Task: estimate the r²SCAN result for ZrTiCu2Sn4 (P4mm) (remark: metallic, and in good metals electrons carry most of the heat).
Answer: B/G 2.36, longitudinal wave speed c_L 4.44 km s⁻¹, transverse wave speed c_T 2.31 km s⁻¹, average acoustic velocity 2.58 km s⁻¹, Debye characteristic temperature 286 K and amorphous limit of the lattice thermal conductivity 0.70 W/m·K

Task: estimate the r²SCAN+rVV10 with HSE06 band edges result for the Bi2Ti4O11(201)/DyCl3(001) heterointerface (remark: 4f levels left out).
Answer: VBM of Bi2Ti4O11 relative to DyCl3 0.27 eV and CBM of Bi2Ti4O11 relative to DyCl3 -0.95 eV

Q: What does HSE give for monoclinic KAgBr4 (C2/c)?
A: The theoretical smallest direct band-gap energy E_g,dir is 1.40 eV and the theoretical band gap with SOC is 1.35 eV.

Task: estimate the GGA-PBEsol result for hexagonal Ba2Al3Si (P-6m2).
Answer: lowest ω_opt(Γ) (< 0 if imaginary) 70.93 cm⁻¹, phonon-limited in-plane resistivity ρ_ab at 300 K 69.90 μΩ·cm, electron-phonon coupling parameter 0.777 and electron mean free path at 300 K 2.457 nm

Q: What does r²SCAN give for orthorhombic Ce2AcNpO8 (Pmmm)?
A: The minimum neptunium–oxygen bond distance d_min is 2.17 Å, the minimum cerium–oxygen bond distance d_min is 2.32 Å and the minimum actinium–oxygen bond distance d_min is 2.51 Å.

Q: What does r²SCAN give for orthorhombic CsCr3S3 (Fmmm)?
A: The spectral width of the transparent region above the lowest plasmon frequency is 0.27 eV, the width of the photon-energy interval showing hyperbolic behaviour is 0.42 eV, the chroma in the L*a*b* color space is 2, the lightness in CIE L*a*b* colour space is 53, the red–green coordinate a* is -2 and the b* (yellowness/blueness) is -1.

Task: estimate the r²SCAN result for Be9BO9N (Cm).
Answer: heat of formation -2.76 eV per atom

Task: estimate the r²SCAN result for recoil-free γ-ray resonance absorption by ruthenium-99 in tetragonal Fe2RuGa (P4/mmm).
Answer: isomer shift (IS) at the Ru site relative to Ru metal -0.35 mm/s, Ru quadrupole coupling constant -0.67 mm/s, electric field gradient V_zz at Ru -8.64 ×10²¹ V/m² and η of the EFG at Ru 0.00

Q: What does r²SCAN+rVV10 give for monoclinic C9H9BrO3 (P21)?
A: The energy above the convex hull is 218 meV atom⁻¹, the E_coh per atom is 4.87 eV per atom and the crystallographic density D_x is 1.82 g cm⁻³.

Task: estimate the HSE result for a random mixed crystal of In1.792Sc0.208O3 (Ia-3).
Answer: theoretical bandgap 3.05 eV

Q: What does r²SCAN+rVV10 give for triclinic AgBiP2S6 (P-1)?
A: The net magnetization is 0.00 μ_B/atom.

Q: What does r²SCAN with HSE06 band edges give for a nitrogen dopant on an oxygen site (N(O)) in rhombohedral RbDyO2 (R-3m) (optimal growth conditions for forming the defect)?
A: The E_f(q = +2, E_F = E_VBM) is 0.33 eV, the E_f(q = +1, E_F = E_VBM) is 0.94 eV, the E_f(q = 0, E_F = E_VBM) is 2.35 eV and the E_f(q = -1, E_F = E_VBM) is 4.78 eV.

Q: What does r²SCAN give for Sc2IrPdGa4 (Amm2)?
A: The DOS(E_F) is 0.49 per eV per atom.

Q: What does r²SCAN give for a defect pair of an oxygen monovacancy and the hydrogen interstitial (V(O)–H(i)) in wurtzite beryllia (P63mc) (remark: the atom fills the vacancy)?
A: The metastable (0/+) CTL above the VBM is 6.56 eV.

Q: What does r²SCAN+rVV10 give for Bi2Ti4O11(100) with a Li2Se(111) overlayer?
A: The work of separation is 0.44 J/m2, the shortest interfacial contact distance is 1.81 Å and the interface dipole Δ is -0.05 eV.

Q: What does HSE06 + SOC give for the Al0.4375Ga0.5625Sb/In0.3125Al0.6875As0.25Sb0.75 heterojunction, coherently strained to (001)-oriented InAs?
A: The CBM of In0.3125Al0.6875As0.25Sb0.75 relative to Al0.4375Ga0.5625Sb is 0.000 eV, the VBM of Al0.4375Ga0.5625Sb relative to In0.3125Al0.6875As0.25Sb0.75 is 0.187 eV, the theoretical band gap of Al0.4375Ga0.5625Sb is 1.113 eV and the theoretical band gap of In0.3125Al0.6875As0.25Sb0.75 is 1.301 eV.

Q: What does r²SCAN give for cubic Cr4SiSe8 (F-43m) (absolute temperature 300 K)?
A: The median MFP of heat-carrying phonons is 140 nm, the median speed of heat-carrying phonons is 2.3 km s⁻¹ and the median relaxation time of heat-carrying phonons is 55 ps.

Q: What does r²SCAN+U shifted to the HSE06 gap give for orthorhombic Ag2NiFeF7 (Imma)?
A: The long-wavelength refractive index is 1.66, the ε_∞ is 2.76, the refractive index at 589 nm is 1.70, the long-wavelength birefringence is 0.036, the optical anisotropy Δn (589 nm) is 0.049 and the photon energy hν at the 1 per micron onset of direct absorption is 2.66 eV.

Task: estimate the HSE06 + SOC result for p-type transport in monoclinic AgAuP3 (C2/m).
Answer: 900 K Seebeck coefficient when doped to 1e+18 carriers per cubic centimeter 39 μV K⁻¹, 900 K Seebeck coefficient when doped to 1e+19 carriers per cubic centimeter 349 μV K⁻¹, 900 K Seebeck coefficient when doped to 1e+20 carriers per cubic centimeter 199 μV K⁻¹ and 900 K Seebeck coefficient when doped to 1e+21 carriers per cubic centimeter 91 μV K⁻¹

Task: estimate the r²SCAN+rVV10 result for MgSb2O6(100) with a LuN(100) overlayer.
Answer: work of separation 1.26 J/m2, shortest interfacial contact distance 2.12 Å and interface dipole Δ -3.76 eV

Q: What does r²SCAN+rVV10 give for monoclinic RbLiZnCl4 (P21/m)?
A: The theoretical smallest direct band-gap energy E_g,dir is 4.97 eV.

Task: estimate the HSE06 + SOC result for p-type transport in trigonal YAg2ScO4 (P-3m1).
Answer: 900 K Seebeck coefficient when doped to 1e+18 carriers per cubic centimeter 862 μV K⁻¹, 900 K Seebeck coefficient when doped to 1e+19 carriers per cubic centimeter 664 μV K⁻¹, 900 K Seebeck coefficient when doped to 1e+20 carriers per cubic centimeter 465 μV K⁻¹ and 900 K Seebeck coefficient when doped to 1e+21 carriers per cubic centimeter 266 μV K⁻¹

Task: estimate the MS-B86bl result for rhombohedral NbBSe (R-3m).
Answer: theoretical bandgap 0.00 eV

Q: What does r²SCAN give for orthorhombic RhSbO4 (Cmmm)?
A: The L* (CIELAB colour) is 54, the a* (CIELAB colour) is 0.00, the CIE b* is 0.00 and the CIELAB chroma is 0.00.

Task: estimate the HSE result for WC-type niobium mononitride (P-6m2) ((10-10) biaxial strain, ε_∥ = -3%, ε_⊥ = 0).
Answer: average DOS within approximately ±0.2 eV of the Fermi level 0.046 states/eV per atom

Q: What does Boltzmann equation in r²SCAN give for ThB2O5 (C2/c)?
A: The relative coherence contribution to the lattice thermal conductivity at 300 K (BTE, r2SCAN) is 19.29 %, the anisotropy factor κ_lat(max)/κ_lat(min) at T = 300 K from the BTE with the r2SCAN meta-GGA is 1.54, the lattice thermal conductivity along the least conductive direction at 300 K (BTE, r2SCAN) is 1.88 W/m·K, the mean relative phonon linewidth at 300 K (r2SCAN) is 5.8 % and the orientationally averaged κ_lat at 300 K from r2SCAN is 2.3 W/m·K.

Q: What does r²SCAN give for tetragonal GdHoCu2O2Se2 (P4mm) (remark: 4f levels left out)?
A: The energy above the convex hull is 8 meV atom⁻¹, the crystallographic density D_x is 8.09 g cm⁻³ and the total magnetic moment without the Ho 4f contribution is 0.00 μB per formula unit.

Task: estimate the r²SCAN result for tetragonal Pt5GaP (P4/mmm).
Answer: bulk modulus B_0 237 GPa

Task: estimate the r²SCAN result for monoclinic Ca2Pd3Si2 (C2/m).
Answer: intensity reflection coefficient at 450 nm 39 %, intensity reflection coefficient at 550 nm 45 %, intensity reflection coefficient at 633 nm 53 % and intensity reflection coefficient at 650 nm 55 %

Q: What does r²SCAN with HSE06 band edges give for an indium monovacancy (V(In)) in luzonite-type In0.25Ga0.75N?
A: The no. of unpaired electrons for defect charge +3 is 0.00, the no. of unpaired electrons for defect charge +1 is 0.00, the no. of unpaired electrons for defect charge 0 is 3, the no. of unpaired electrons for defect charge -1 is 2 and the no. of unpaired electrons for defect charge -2 is 1.

Task: estimate the r²SCAN+U result for triclinic Co2Fe3Sb(PO4)6 (P1).
Answer: abs(m_spin) on Co (SOC) 2.67 μB, abs(m_spin) on Fe (SOC) 4.02 μB and total spin magnetic moment with spin-orbit coupling 1.00 μB per formula unit

Q: What does PET-MAD-S 1.6 (machine-learned potential) give for WCuAl4 (I4/mmm)?
A: The mean atomic volume is 17.6 Å3/atom.